## SrIn<sub>2</sub>CrF<sub>8</sub> in P-1
r2SCAN+U results
Curie Weiss temperature: -0.31 K

## Sr<sub>2</sub>InRhO<sub>6</sub> in P2<sub>1</sub>/c
r²SCAN results
Curie Weiss temperature: 6.1 K

## FeInF<sub>6</sub> in R-3
r2SCAN+U results
Curie Weiss temperature: -24 K

## ScIn<sub>2</sub>VO<sub>6</sub> in R3
r2SCAN+U results
Curie Weiss temperature: -3.5 K

## TlAgOsCl6 in C2
r2SCAN+rVV10 results
Curie Weiss temperature: -74 K

## C<sub>10</sub>H<sub>24</sub>Mn<sub>2</sub>O<sub>14</sub> in P-1
r2SCAN+rVV10 results
Curie Weiss temperature: -5.8 K

## Gd<sub>2</sub>NiPtO<sub>6</sub> in P2<sub>1</sub>/c
r2SCAN+U results
Curie Weiss temperature: -2.3 K

## α-KMo<sub>2</sub>O<sub>2</sub>(PO<sub>4</sub>)(P<sub>2</sub>O<sub>7</sub>)
r2SCAN+U results
Curie Weiss temperature: 1.8 K

## TiCuGa in P6<sub>3</sub>/mmc
r²SCAN results
Curie Weiss temperature: 111 K

## La<sub>5</sub>Cu<sub>2</sub>In in I4/mcm
r²SCAN results
Curie Weiss temperature: 30 K

## FeNiAl12 in Amm2
r²SCAN results
Curie Weiss temperature: 0.16 K

## PbV(OH)<sub>2</sub>F<sub>3</sub> in P-1
r2SCAN+U+rVV10 results
Curie Weiss temperature: -39 K

## AgAs<sub>2</sub>O<sub>6</sub> in C2/m
r²SCAN results
Curie Weiss temperature: -223 K

## Mg<sub>3</sub>CoO<sub>4</sub> in Cmmm
r2SCAN+U results
Curie Weiss temperature: 37 K

## LiNiPO<sub>4</sub> in Cmcm
r2SCAN+U results
Curie Weiss temperature: -25 K
experiment: LiNiPO4 (orthorhombic, Pnma): Curie-Weiss temperature = -79 K

## TiCoCu in Cmcm
r²SCAN results
Curie Weiss temperature: 169 K